C6H4N3Cl (P-1) was studied in r²SCAN+rVV10, where its cell volume V equals 286.7 Å³, its number of formula units Z equals 2 and its volume per atom equals 10.24 Å³.

Cs2BaClI3 (Immm) was studied in PET-OMat-S (machine-learned potential), where its unit cell volume equals 814.7 Å³ and its number of formula units Z equals 2.

Within DFT-r2SCAN, ordered CsMg0.5Zn0.5AgSe2 (C222) is found to have a unit-cell volume of 597.9 Å³, a number of atoms in the cell of 20 and a volume per atom of 29.89 Å³.

Within DFT-r2SCAN, CaGaF6 (Fm-3m) is found to have a conventional cell volume of 560.3 Å³ and a number of formula units Z of 4.

Ru2CoPtAl4 (Cmmm) was studied in DFT-PBEsol, where its conventional cell volume equals 207.4 Å³ and its number of formula units Z equals 2.

In3AlP4 (R3m) was studied in OFR2, where its volume of the unit cell (hexagonal axes) equals 578.5 Å³ and its number of formula units Z equals 3.

Within DFT-r2SCAN, Ti6Al2O (P-3m1) is found to have a cell volume V of 135.4 Å³ and a number of formula units Z of 1.

Within r²SCAN+rVV10, Ge3Te4 (R-3m) is found to have a cell volume (hexagonal axes) of 571.2 Å³ and a number of atoms in the cell of 21.

Within Stillinger-Weber (force field), ordered ZnS0.25Se0.75 (P3m1) is found to have a unit cell volume of 176.6 Å³, a number of atoms in the cell of 8 and a volume per atom of 22.07 Å³.

Within DFT-r2SCAN, Si3CO8 (P1) is found to have a unit cell volume (Z = 1) of 167.7 Å³.

CuAgAl2Te4 (I-4) was studied in DFT-r2SCAN, where its unit cell volume equals 463.7 Å³ and its number of atoms in the cell equals 16.

Within r²SCAN+rVV10, K2SnO2 (Pbcn) is found to have a cell volume (40 atoms) of 856.0 Å³.

zinc-blende CoO (F-43m) was studied in DFT-r2SCAN, where its unit-cell volume equals 91.20 Å³, its number of atoms in the cell equals 8 and its volume per atom equals 11.40 Å³.

Within r²SCAN+rVV10, Ba2NiCu3Si2 (P3m1) is found to have a conventional cell volume (8 atoms) of 164.4 Å³ and a volume per atom of 20.55 Å³.

Within DFT-r2SCAN, Ag2TlInS4 (I-4) is found to have a volume of the conventional unit cell of 402.1 Å³ and a number of atoms in the cell of 16.

Within DFT-r2SCAN, Hg8VMo7O32 (P2) is found to have a unit cell volume of 656.6 Å³ and a number of atoms in the cell of 48.

Within DFT-PBE, HfNbO4 (P-4m2) is found to have a volume of the unit cell of 65.90 Å³ and a number of formula units Z of 1.

TbFe4B (P6/mmm) was studied in DFT-PBE, where its unit cell volume equals 156.2 Å³ and its number of atoms in the cell equals 12.

ScAl3O6 (C2/c) was studied in DFT-r2SCAN, where its unit cell volume equals 408.4 Å³ and its number of atoms in the cell equals 40.

Within SevenNet-0 (machine-learned potential), ThAu2Ge2 (P4/nmm) (remark: doubtful: it relaxed to a cell whose proportions differ from the given one's by over 8%) is found to have a volume of the conventional unit cell of 210.5 Å³ and a number of formula units Z of 2.

Li2CuW2O8 (P-1) was studied in DFT-r2SCAN, where its cell volume V equals 139.0 Å³ and its number of formula units Z equals 1.

Pb6SSe4Te (P3m1) was studied in PET-OMat-S (machine-learned potential), where its unit-cell volume (Z = 1) equals 364.4 Å³ and its volume per atom equals 30.37 Å³.

Within rev-vdW-DF2, germanium diselenide (GeSe2) (P63/mmc) is found to have a volume of the conventional unit cell of 131.9 Å³, a number of atoms in the cell of 6 and a volume per atom of 21.99 Å³.

MoTc2Ge (Fm-3m) was studied in DFT-r2SCAN, where its volume of the unit cell equals 230.6 Å³ and its number of formula units Z equals 4.

MgZn4HgO6 (C2) was studied in MACE-MPA-0 (machine-learned potential), where its cell volume (24 atoms) equals 263.1 Å³ and its volume per atom equals 10.96 Å³.

PtCu (Pm-3m) was studied in DFT-r2SCAN, where its volume of the unit cell equals 26.76 Å³ and its number of formula units Z equals 1.

CdGeO2 (P4/nmm) was studied in rev-vdW-DF2, where its unit cell volume equals 118.7 Å³, its number of formula units Z equals 2 and its volume per atom equals 14.84 Å³.

Within DFT-PBEsol, Zn2Al (Cmmm) is found to have a cell volume V of 179.3 Å³ and a number of formula units Z of 4.

Mn2Sc3AlO8 (P4332) was studied in r²SCANh, where its volume of the unit cell (Z = 4) equals 647.9 Å³.

Ba5SrB2P2O6 (P-6m2) was studied in DFT-PBEsol, where its unit-cell volume equals 335.2 Å³, its number of formula units Z equals 1 and its volume per atom equals 20.95 Å³.

W3ZrSe8 (Pmm2) was studied in rev-vdW-DF2, where its conventional cell volume equals 263.4 Å³ and its number of formula units Z equals 1.

BaSrLuBiO6 (F-43m) was studied in OFR2, where its volume of the conventional unit cell equals 605.1 Å³ and its number of atoms in the cell equals 40.